Computed values

PSCl2F [Pnma] was studied in r²SCAN+rVV10, where its energy above competing phases equals 13 meV/atom.
SbOCl [Pnma] was studied in r²SCAN+D4, where its energy above competing phases equals 34 meV/atom.
Within r²SCAN+rVV10, Li7Y3Ag2P6 (lithium yttrium silver phosphide) [P31m] is found to have an energy above competing phases of 19 meV/atom.
Within r2SCAN, LiBF4 [Cmcm] is found to have an energy above competing phases of 8 meV/atom.
Within r2SCAN, LiSc2Ru intermetallic [Fm-3m] is found to have an energy above competing phases of 35 meV/atom and a states at Fermi level of 0.71 per eV per atom.
Within r2SCAN, IrSi2 (iridium silicide) [C2/m] is found to have an energy above competing phases of 42 meV/atom and a states at Fermi level of 0.14 per eV per atom.
Fe2S3 (iron sulfide) [Imm2] was studied in r2SCAN, where its energy above competing phases equals 65 meV/atom.
BaNdO(BO3) [Pm] was studied in r2SCAN, where its energy above competing phases equals 0 meV/atom.